Simulation summary

r2SCAN+rVV10 run on As1 Ba1 Ca1 I1 in R3m finished: electron effective mass in the ab plane = 0.46 mₑ, electron m* (∥ c) = 0.47 mₑ
r2SCAN+rVV10 run on As9 F1 in R3 finished: mean atomic volume = 31.1 Å3/atom
r2SCAN+rVV10 run on α-PtO2 in P-3m1, at 300 K finished: median speed of the phonons responsible for heat conduction along the easiest heat-flow direction = 3.5 km/s, median heat-carrier lifetime in the most thermally conductive direction = 64 ps
r2SCAN+rVV10 run on Cd1 Hg2 S2 Se1 in Cmc2_1 finished: calculated nonpolar reference bandgap = 0.23 eV
DFT-r2SCAN run on Zr3W3C5 in Cm finished: shortest C–X distance (X in the first shell) = 2.046 Å, distance from carbon to the furthest atom in its first coordination sphere = 2.362 Å
r2SCAN+rVV10 run on Al2 As4 Be1 Ge2 in I4_1/amd finished: magnetization M = 0.00 μB/atom
DFT-r2SCAN run on Ir2 Nb2 Sr1 in I4/mmm finished: ρλ product along the least favorable axis = 24.5 ×10⁻¹⁶ Ω m²
DFT-r2SCAN run on Ag1 Ir1 O6 Pt1 in P-31c, temp. 600 K finished: cutoff frequency for 50% of the phonon heat transport in 100 nm grains = 70 cm⁻¹, cutoff frequency for 90% of the phonon heat transport in 100 nm grains = 157 cm⁻¹
DFT-PBEsol run on In3 Rh2 in P-3m1 finished: bulk modulus K = 132 GPa
DFT-r2SCAN run on Ni1 Pd2 Pt1 in P4/mmm finished: real dielectric function ε1(633 nm) = -18, optical dielectric constant (imaginary part, 633 nm) = 18
r2SCAN+U run on KCoB4O6F3 in P21/c finished: me* (DOS) = 18 mₑ, effective DOS Nc (T = 300 K) = 1.9e+21 per cm³, energy of the next same-spin conduction band above the lowest conduction band = 0.00 eV, energy offset to the CBM of the other spin channel = 2.06 eV, density-of-states mass md* for holes = 21 mₑ, NV (300 K) = 2.4e+21 per cm³
r2SCAN+rVV10 run on SmRh(110) deposited on BeS(110) (remark: this method failed a lab check: work of separation) finished: work of separation W_sep = 1.62 J/m^2